tetragonal WGeSi (I4mm) was studied in PBE+rVV10L, where its unit cell volume (Z = 2) equals 86.80 Å³.

Within rVV10, hexagonal SnMoS$_{2}$Se$_{2}$ (P$\bar{6}$m2) is found to have a unit cell volume of 133.1 Å³ and a number of formula units Z of 1.